a GaSb0.3125P0.6875/GaSb0.5P0.5 heterostructure, coherently strained to (001)-oriented GaAs was studied in HSE06 + spin-orbit coupling, where its valence-band edge of the first layer above that of the second layer equals -0.229 eV, its calculated band gap Eg of the first layer equals 1.456 eV and its calculated band gap Eg of the second layer equals 1.251 eV.
GaP0.3125Sb0.6875/Ge on In0.25Ga0.75As(110) was studied in HSE06 + spin-orbit coupling, where its valence-band edge of the first layer above that of the second layer equals -0.0486 eV, its calculated band gap Eg of the first layer equals 0.737 eV and its calculated band gap Eg of the second layer equals 0.340 eV.